DFT results

- Br$_2$MgSr [R$\bar{3}$m, No. 166]: PBEsol unit cell volume (hexagonal axes, Z = 3) 527.1 Å³